- tetragonal Au₅SiSb (P4/mmm, No. 123): r2SCAN unit cell volume 131.7 Å³, number of formula units Z 1
- CsCl-type ScRu: PET-OMat-S (machine-learned potential) unit cell volume (2 atoms) 33.12 Å³
- tetragonal KNi₂F₆ (P4/mmm, No. 123): r2SCAN+U unit cell volume 116.5 Å³, number of atoms in the cell 9
- orthorhombic IrAgCu₂ (Pmm2, No. 25): PET-OMat-S (machine-learned potential) unit cell volume 56.92 Å³, number of atoms in the cell 4
- triclinic Pt₇Ni₄ (P1̄, No. 2): r2SCAN (remark: doubtful) unit cell volume 153.1 Å³, number of formula units Z 1, volume per atom 13.91 Å³
- SiGeCO6 (P2): PBE unit cell volume 112.5 Å³, number of formula units Z 1, volume per atom 12.50 Å³
- In3PSe2S (Cm): r2SCAN+rVV10 unit cell volume 330.4 Å³, number of formula units Z 2, volume per atom 23.60 Å³
- Rb4Sb2O5 (P21/m): r2SCAN+rVV10 unit cell volume 498.5 Å³, number of formula units Z 2